Simulation summary

Experiment gives BP (F-43m) a Poisson's ratio of 0.19. Experiment gives BP (sphalerite, F-43m) a microindentation hardness of 37 GPa (low-temperature form). With PBEsol, we obtain for wurtzite BP a second-order elastic constant C13 of 27.69 GPa, a second-order elastic constant C33 of 465.3 GPa, a second-order elastic constant C44 of 133.9 GPa, a ν (Hill average) of 0.135, a Vickers hardness (empirical model) of 24.77 GPa and a longitudinal acoustic velocity (polycrystalline average) of 11.37 km/s.

With PBEsol, we obtain for defect chalcopyrite Ga2HgTe4 a second-order elastic constant C13 of 25.49 GPa, a second-order elastic constant C33 of 47.69 GPa, a second-order elastic constant C44 of 25.39 GPa, a ν (Hill average) of 0.260, a longitudinal acoustic velocity (polycrystalline average) of 2.908 km/s and an aggregate shear-wave velocity V_S of 1.657 km/s.

With PBEsol, we obtain for ordered In0.5Al0.5P (P-4m2) a second-order elastic constant C13 of 59.48 GPa, a second-order elastic constant C33 of 107.2 GPa, a second-order elastic constant C44 of 49.60 GPa, a ν (Hill average) of 0.287, a Vickers hardness (empirical model) of 5.736 GPa and a longitudinal acoustic velocity (polycrystalline average) of 5.847 km/s.

Calculations on HfS4Sn (I-4) with PBEsol yield a second-order elastic constant C13 of 14.05 GPa, a second-order elastic constant C33 of 29.42 GPa, a second-order elastic constant C44 of 10.84 GPa, a ν (Hill average) of 0.248, a longitudinal acoustic velocity (polycrystalline average) of 2.181 km/s and an aggregate shear-wave velocity V_S of 1.262 km/s.